P6/mmm LaGa2(10-12) on Fm-3m NaBr(100) | r2SCAN+rVV10 | shortest interatomic distance across the interface: 2.97 Å | dipole-induced potential shift at the interface: 0.990 eV
cubic ZrN(100)/rhombohedral B(011̄2) interface | r2SCAN+rVV10 | shortest interatomic distance across the interface: 2.39 Å | dipole-induced potential shift at the interface: -3.17 eV